First-principles data

PET-OMat-S (machine-learned potential) run on RuCuCo (space group #44) finished: cell volume V (Z = 2) = 72.81 Å³
SevenNet-0 (machine-learned potential) run on In₂GaSbAs₂ (space group #156) finished: cell volume V = 178.7 Å³, number of atoms in the cell = 6